At the hybrid DFT (HSE06) level, Ag2Cl8RbV [P-1, No. 2] shows a computed VBM–CBM gap of 0.66 eV. According to DFT (r2SCAN), AgAuCu2 [P4/mmm, No. 123] has an Im ε_inter at ħω = 0.5 eV of 37, an Im ε_inter at ħω = 0.75 eV of 22, an Im ε_inter at ħω = 1 eV of 9.0, an Im ε_inter at ħω = 1.25 eV of 3.8, an Im ε_inter at ħω = 1.5 eV of 1.9 and an Im ε_inter at ħω = 2 eV of 4.7. According to DFT (r2SCAN), AgCl6NaRu [P-31c, No. 163] has an effective mass of electrons of 2.20 m_0. At the hybrid DFT (HSE06) level, MnPa2S6 [Pnnm, No. 58] shows a computed minimum direct energy gap of 1.96 eV and a computed band-gap energy (incl. SOC) of 1.82 eV. According to PET-OMat-S (machine-learned potential), AsMnTe2 [P-3m1, No. 164] (SL with (m, n) = (3, 3)) has a V/N of 25.0 Å^3/atom. According to hybrid DFT (HSE06), IrNb9S20 [P-1, No. 2] has a computed VBM–CBM gap of 0.00 eV. According to HSE06 + spin-orbit coupling, hole-type charge carriers in cubic antiperovskite BrORb3 has a S at carrier concentration 1e+18 cm⁻³ and T = 600 K of 810 μV/K, a S at carrier concentration 1e+19 cm⁻³ and T = 600 K of 612 μV/K, a S at carrier concentration 1e+20 cm⁻³ and T = 600 K of 414 μV/K and a S at carrier concentration 1e+21 cm⁻³ and T = 600 K of 222 μV/K. At the DFT (r2SCAN) level, Cu3Ga2Sr [Cmcm, No. 63] shows an elastic constant C44 of 48.5 GPa, an elastic constant C55 of 30.2 GPa and an elastic constant C66 of 29.1 GPa.